hybrid DFT (HSE06) gives a La–Ta defect pair (La_Zr–Ta_Hf) in hafnium zirconate in Pc, #7 (ordered mixed crystal) an association energy (La_Zr^0 + Ta_Hf^+ -> (La_Zr–Ta_Hf)^+, isolated defects minus complex) of 0.15 eV, an association energy (La_Zr^- + Ta_Hf^+ -> (La_Zr–Ta_Hf)^0, isolated defects minus complex) of 0.32 eV and an association energy (La_Zr^- + Ta_Hf^0 -> (La_Zr–Ta_Hf)^-, isolated defects minus complex) of 0.18 eV.